Computed values

Formula, Space group, Method, Result
Ti2NiPdCu2Al2, P-4m2, DFT-r2SCAN, electric field gradient V_zz at Al 0.15 ×10²¹ V/m²; Al quadrupolar asymmetry parameter η_Q 0.29; magnitude of C_Q(Al) 0.522 MHz; Al NQR frequency ν_NQR (highest line) 0.154 MHz
GeKRbS2Se, "C2/m, monoclinic", r²SCAN+rVV10, electric field gradient V_zz at Se 39.2 ×10²¹ V/m²; Se quadrupolar asymmetry parameter η_Q 0.09
spinel CdIn2Se4, Fd-3m, r²SCAN+rVV10, electric field gradient V_zz at Cd 0.00 ×10²¹ V/m²; electric field gradient V_zz at In -1.31 ×10²¹ V/m²; In quadrupolar asymmetry parameter η_Q 0.00; magnitude of C_Q(In) 24.4 MHz; In NQR frequency ν_NQR (highest line) 4.06 MHz; electric field gradient V_zz at Se 4.82 ×10²¹ V/m²
CuAl2Se3I, Cm, r²SCAN+rVV10, electric field gradient V_zz at Cu 2.33 ×10²¹ V/m²; Cu quadrupolar asymmetry parameter η_Q 0.58; magnitude of C_Q(Cu) 12.4 MHz; Cu NQR frequency ν_NQR (highest line) 6.53 MHz; electric field gradient V_zz at I 41.9 ×10²¹ V/m²; I quadrupolar asymmetry parameter η_Q 0.88
CH3KN2O, Pbca, r²SCAN+rVV10, electric field gradient V_zz at K -1.76 ×10²¹ V/m²; K quadrupolar asymmetry parameter η_Q 0.86; magnitude of C_Q(K) 2.57 MHz; K NQR frequency ν_NQR (highest line) 1.43 MHz; electric field gradient V_zz at C 2.84 ×10²¹ V/m²; C quadrupolar asymmetry parameter η_Q 0.73
PtCrSe4, C2/m, r²SCAN+rVV10, electric field gradient V_zz at Cr 1.48 ×10²¹ V/m²; Cr quadrupolar asymmetry parameter η_Q 0.43; magnitude of C_Q(Cr) 5.37 MHz; Cr NQR frequency ν_NQR (highest line) 2.77 MHz
CaPdAg4, F-43m, DFT-r2SCAN, electric field gradient V_zz at Ca 0.00 ×10²¹ V/m²; electric field gradient V_zz at Pd 0.00 ×10²¹ V/m²; electric field gradient V_zz at Ag -8.94 ×10²¹ V/m²; Ag quadrupolar asymmetry parameter η_Q 0.00
CuNbSc, "P4/nmm, tetragonal", DFT-r2SCAN, electric field gradient V_zz at Sc -0.64 ×10²¹ V/m²; Sc quadrupolar asymmetry parameter η_Q 0.00; magnitude of C_Q(Sc) 3.40 MHz; Sc NQR frequency ν_NQR (highest line) 0.729 MHz; electric field gradient V_zz at Nb 6.26 ×10²¹ V/m²; Nb quadrupolar asymmetry parameter η_Q 0.00
Er6GeZn23, "Fm-3m, cubic", DFT-r2SCAN, electric field gradient V_zz at Ge 0.00 ×10²¹ V/m²
perovskite FeO3Yb, -, r²SCAN+U, electric field gradient V_zz at Fe -1.32 ×10²¹ V/m²; Fe quadrupolar asymmetry parameter η_Q 0.83
BaInSn4, F-43m, DFT-r2SCAN, electric field gradient V_zz at Ba 0.00 ×10²¹ V/m²; electric field gradient V_zz at In 0.00 ×10²¹ V/m²; electric field gradient V_zz at Sn 5.85 ×10²¹ V/m²; Sn quadrupolar asymmetry parameter η_Q 0.00
CuGe3V12, "Pmmm, orthorhombic", DFT-r2SCAN, electric field gradient V_zz at Cu 1.61 ×10²¹ V/m²; Cu quadrupolar asymmetry parameter η_Q 0.74; magnitude of C_Q(Cu) 8.57 MHz; Cu NQR frequency ν_NQR (highest line) 4.66 MHz